DFT results

BaSrAs3 in Cmmm was studied in r2SCAN+rVV10, where its ΔE_hull equals 115 meV per atom, its crystal binding energy relative to isolated atoms equals 3.68 eV atom⁻¹, its DOS at E_F equals 0.40 per eV per atom, its γ_bare equals 4.70 mJ/(mol K²) and its D_calc equals 5.24 g/cm3.